DFT results

NaAg3O2 (No. 72), at 300 K | r2SCAN | median phonon group velocity (heat-carrying modes, minimum-κ direction) 0.89 km s⁻¹ | median τph (heat carriers, lowest-κ direction) 6.4 ps
CaAgMgSi2 (No. 119) | HSE06 | lowest ω_opt(Γ) (< 0 if imaginary) 114.8 1/cm
NaZr2N3 (No. 12), (10-1) facet | r2SCAN | specific surface energy 1.08 J m⁻²
Ru6GeSi2 (No. 189), on the lattice of Pd6GeSi2 | HSE06 | density of electronic states g(E) within roughly 0.2 eV on either side of the Fermi level 0.510 states/eV per atom | spin polarization near EF -20.07 % | maximum local spin moment 1.059 Bohr magnetons
alpha-VO(TeO3), at 600 K | r²SCAN+U | ω at 50% κph accumulation 57 1/cm | ω at 90% κph accumulation 200 1/cm
LaBiO4 (No. 14) | r2SCAN | hole effective mass mh* at 4° to the [101] axis 2.3 m0 | b-axis hole mass mh,b 3.1 m0 | hole effective mass mh* at 4° to the [10−1] axis 11 m0
AlNbO4 (C2/m), electrons | HSE06 + SOC | Seebeck coefficient at 900 K and a carrier concentration of 1e+18 cm⁻³ -749 μV/K | Seebeck coefficient at 900 K and a carrier concentration of 1e+19 cm⁻³ -551 μV/K | Seebeck coefficient at 900 K and a carrier concentration of 1e+20 cm⁻³ -354 μV/K | Seebeck coefficient at 900 K and a carrier concentration of 1e+21 cm⁻³ -165 μV/K
CsMgF3 (No. 194) | HSE06 | magnetization M 0.00 μ_B/atom
CaAu2GeS4 (No. 23) | r²SCAN+rVV10 shifted to the HSE06 gap | theoretical absorption onset relative to the band gap 1.01 eV | direct absorption edge (α = 10 μm⁻¹) 3.38 eV | α_direct at λ = 589 nm 0.00 per μm | ideal PCE at 0.5 μm absorber thickness (direct transitions only) 8.2 %
KSnS3 (No. 2), -1.5% biaxial strain in the (001) plane | WC | theoretical band gap Eg 1.04 eV
In3WO7 (No. 1) | r²SCAN+U shifted to the HSE06 gap | theoretical absorption onset relative to the band gap 0.41 eV | direct absorption edge (α = 10 μm⁻¹) 3.56 eV | α_direct at λ = 589 nm 2.2 per μm | ideal PCE at 0.5 μm absorber thickness (direct transitions only) 20.2 %
Nb5Pd4Au (No. 123), (110) facet, 3.9 Å film | PBEsol | workfunction 4.28 eV
C11H13Cl2N3OPt (No. 2) | r²SCAN + SOC | valence-band spin splitting Δv 0.00 meV | linear-in-k valence-band spin-splitting parameter 0.00 eV Å | conduction-band spin splitting Δc 0.00 meV | CB spin-splitting coefficient α 0.00 eV Å
Rb3OI (No. 194) | r²SCAN and r²SCAN+rVV10 | static dielectric constant ε0 8.4
Ni3PS (No. 11) | r2SCAN | volume per atom 13.7 Å^3/atom
SrWON2 (No. 33) | r²SCANh | volume per atom 13.0 Å^3/atom
C10H18CoN2O8 (No. 14) | r²SCAN+rVV10 | mean N Bader volume 12.1 Å^3 | mean H Bader volume 5.1 Å^3 | mean Co Bader volume 9.2 Å^3 | mean C Bader volume 8.5 Å^3 | mean O Bader volume 15.9 Å^3
BiAuO3 (No. 62) | r²SCAN+rVV10 | vibrational Helmholtz energy A_vib at 50 K 56 meV atom⁻¹ | vibrational Helmholtz energy A_vib at 100 K 53 meV atom⁻¹ | vibrational Helmholtz energy A_vib at 200 K 39 meV atom⁻¹ | vibrational Helmholtz energy A_vib at 298 K 17 meV atom⁻¹ | vibrational Helmholtz energy A_vib at 600 K -88 meV atom⁻¹ | vibrational Helmholtz energy A_vib at 1000 K -284 meV atom⁻¹
Rb2Si2O5 (No. 15), conduction-band electrons | HSE06 + SOC | highest power factor normalised by the relaxation time at room temperature 3.1 ×10¹⁰ W/(m K² s) | highest power factor normalised by the relaxation time at 900 K 15 ×10¹⁰ W/(m K² s)
Pd2AgSi4 (No. 166) | r2SCAN | reflectivity at 450 nm 49 % | reflectivity at 550 nm 54 % | reflectivity at 633 nm 59 % | reflectivity at 650 nm 60 %
Ca2PtZn4Ga3 (No. 115) | r2SCAN | Ca 3d partial density of states at the Fermi level per eV per Ca atom 0.51 | Pt 5d partial density of states at the Fermi level per eV per Pt atom 0.33 | Zn 3d partial density of states at the Fermi level per eV per Zn atom 0.015 | Ga 4s partial density of states at the Fermi level per eV per Ga atom 0.044 | Ga 4p partial density of states at the Fermi level per eV per Ga atom 0.56
Ti4NbIr5 (No. 123) | r2SCAN | interband part of Im ε(ω) at a photon energy of 0.5 eV 89 | interband part of Im ε(ω) at a photon energy of 0.75 eV 29 | interband part of Im ε(ω) at a photon energy of 1 eV 20 | interband part of Im ε(ω) at a photon energy of 1.25 eV 19 | interband part of Im ε(ω) at a photon energy of 1.5 eV 20 | interband part of Im ε(ω) at a photon energy of 2 eV 29
Sm2Te (No. 166) | HSE06 (remark: 4f levels left out) | theoretical band gap Eg 0.00 eV
MgSr (No. 221) | BLYP | density of electronic states g(E) within roughly 0.2 eV on either side of the Fermi level 0.832 states/eV per atom | average vF 4.835 10⁵ m/s | G_VRH 12.58 GPa | Hill-averaged Young's modulus 31.01 GPa | second-order elastic constant C11 31.35 GPa | second-order elastic constant C12 13.30 GPa